First-principles data

1. KGeON (Pca2₁, orthorhombic), 600 K: r2SCAN meta-GGA lattice thermal conductivity along the a axis within a single 100 nm grain 1.8 W/(m·K), intragrain lattice thermal conductivity along b for a grain size of 100 nm 0.92 W/(m·K), lattice thermal conductivity κL of an individual 100 nm crystallite along the c axis 2.6 W/(m·K)
2. AlCmO₃ (R3̄c, rhombohedral), 600 K: r2SCAN meta-GGA lattice thermal conductivity along the a axis within a single 100 nm grain 2.9 W/(m·K), intragrain lattice thermal conductivity along b for a grain size of 100 nm 2.9 W/(m·K), lattice thermal conductivity κL of an individual 100 nm crystallite along the c axis 4.0 W/(m·K)
3. hexagonal Li₃P (P6₃/mmc, hexagonal), 300 K: r2SCAN meta-GGA lattice thermal conductivity along the a axis within a single 100 nm grain 3.2 W/(m·K), intragrain lattice thermal conductivity along b for a grain size of 100 nm 3.2 W/(m·K), lattice thermal conductivity κL of an individual 100 nm crystallite along the c axis 2.8 W/(m·K)
4. tetragonal inverse spinel SnMg₂O₄, 600 K: r2SCAN meta-GGA lattice thermal conductivity along the a axis within a single 100 nm grain 4.4 W/(m·K), intragrain lattice thermal conductivity along b for a grain size of 100 nm 4.4 W/(m·K), lattice thermal conductivity κL of an individual 100 nm crystallite along the c axis 4.8 W/(m·K)
5. Nd₂MoO₁₀Se₂ (P1̄, triclinic), 300 K: r2SCAN meta-GGA lattice thermal conductivity along the a axis within a single 100 nm grain 2.1 W/(m·K), intragrain lattice thermal conductivity along b for a grain size of 100 nm 2.2 W/(m·K), lattice thermal conductivity κL of an individual 100 nm crystallite along the c axis 1.6 W/(m·K)
6. LiSbO₃ (Pnna, orthorhombic), 300 K: r2SCAN meta-GGA lattice thermal conductivity along the a axis within a single 100 nm grain 3.9 W/(m·K), intragrain lattice thermal conductivity along b for a grain size of 100 nm 3.1 W/(m·K), lattice thermal conductivity κL of an individual 100 nm crystallite along the c axis 4.0 W/(m·K)
7. UCsO₃F (P2₁/m, monoclinic), 300 K: r2SCAN meta-GGA lattice thermal conductivity along the a axis within a single 100 nm grain 0.91 W/(m·K), intragrain lattice thermal conductivity along b for a grain size of 100 nm 2.5 W/(m·K), lattice thermal conductivity κL of an individual 100 nm crystallite along the c axis 0.70 W/(m·K)
8. USrBa₂O₆ (P2₁/c, monoclinic), 300 K: r2SCAN meta-GGA lattice thermal conductivity along the a axis within a single 100 nm grain 1.4 W/(m·K), intragrain lattice thermal conductivity along b for a grain size of 100 nm 1.3 W/(m·K), lattice thermal conductivity κL of an individual 100 nm crystallite along the c axis 1.4 W/(m·K)
9. Mn₃Si₂Te₆ (P3̄1c, trigonal), 600 K: r2SCAN+rVV10 lattice thermal conductivity along the a axis within a single 100 nm grain 0.73 W/(m·K), intragrain lattice thermal conductivity along b for a grain size of 100 nm 0.73 W/(m·K), lattice thermal conductivity κL of an individual 100 nm crystallite along the c axis 0.51 W/(m·K)
10. CoAuF6 (P-1), at 300 K: r2SCAN+U+rVV10 lattice thermal conductivity along the a axis within a single 100 nm grain 3.0 W/(m·K), intragrain lattice thermal conductivity along b for a grain size of 100 nm 1.8 W/(m·K), lattice thermal conductivity κL of an individual 100 nm crystallite along the c axis 3.5 W/(m·K)
11. SrBaAs₂ (P6̄2m, hexagonal), 300 K: r2SCAN+rVV10 lattice thermal conductivity along the a axis within a single 100 nm grain 2.1 W/(m·K), intragrain lattice thermal conductivity along b for a grain size of 100 nm 2.1 W/(m·K), lattice thermal conductivity κL of an individual 100 nm crystallite along the c axis 2.5 W/(m·K)
12. ScSbSe3 (P21/m), at 300 K: r2SCAN+rVV10 lattice thermal conductivity along the a axis within a single 100 nm grain 2.3 W/(m·K), intragrain lattice thermal conductivity along b for a grain size of 100 nm 4.2 W/(m·K), lattice thermal conductivity κL of an individual 100 nm crystallite along the c axis 0.44 W/(m·K)
13. Ba2Bi2O2Se3 (C2/m), at 600 K: r2SCAN+rVV10 lattice thermal conductivity along the a axis within a single 100 nm grain 0.52 W/(m·K), intragrain lattice thermal conductivity along b for a grain size of 100 nm 1.2 W/(m·K), lattice thermal conductivity κL of an individual 100 nm crystallite along the c axis 0.50 W/(m·K)
14. AlCa₃Sb₃ (Pnma, orthorhombic), 300 K: r2SCAN+rVV10 lattice thermal conductivity along the a axis within a single 100 nm grain 1.3 W/(m·K), intragrain lattice thermal conductivity along b for a grain size of 100 nm 2.0 W/(m·K), lattice thermal conductivity κL of an individual 100 nm crystallite along the c axis 0.86 W/(m·K)
15. In₃AgSb₂Te₂ (P4̄m2, tetragonal), 600 K: r2SCAN+rVV10 lattice thermal conductivity along the a axis within a single 100 nm grain 0.95 W/(m·K), intragrain lattice thermal conductivity along b for a grain size of 100 nm 0.95 W/(m·K), lattice thermal conductivity κL of an individual 100 nm crystallite along the c axis 0.55 W/(m·K)
16. Zn₂BaO₃ (Immm, orthorhombic), 300 K: r2SCAN meta-GGA lattice thermal conductivity along the a axis within a single 100 nm grain 3.4 W/(m·K), intragrain lattice thermal conductivity along b for a grain size of 100 nm 3.1 W/(m·K), lattice thermal conductivity κL of an individual 100 nm crystallite along the c axis 2.6 W/(m·K)